Simulation summary

Crystal  Space group  Method  Result
KCdZn2(BO3)2F  P-31c  r²SCAN  distance between the nearest boron and oxygen atoms 1.38 Å; distance between the nearest zinc and oxygen atoms 1.92 Å; distance between the nearest zinc and fluorine atoms 2.01 Å; distance between the nearest cadmium and oxygen atoms 2.30 Å; distance between the nearest potassium and fluorine atoms 2.90 Å
rubidium samarium erbium sulfide (Rb2SmErS4)  P2/m  r2SCAN+rVV10  distance between the nearest erbium and sulfur atoms 2.74 Å; distance between the nearest samarium and sulfur atoms 2.80 Å; distance between the nearest rubidium and sulfur atoms 3.28 Å